At the SevenNet-l3i5 (machine-learned potential) level, TiNbMoRu [#216] shows an aggregate compressional wave velocity VP of 5.392 km/s, a vt (polycrystal) of 1.988 km/s and a Debye temperature from elastic wave velocities of 266.4 K.